DFT results

Within the Bethe-Salpeter equation for an X-ray absorption spectrum (on r²SCAN's bands), Ga₂O₂NCl₅ in No. 2 (element: N) is found to have a σ_abs at the first N K-edge XAS peak (BSE) of 15.62 Mb.
Hf₄BaN₆ in No. 63 was studied in the Bethe-Salpeter equation for an X-ray absorption spectrum (on r²SCAN's bands) (remark: at one of N's 4 sites), where its σ_abs at the first N K-edge XAS peak (BSE) equals 1.94 Mb.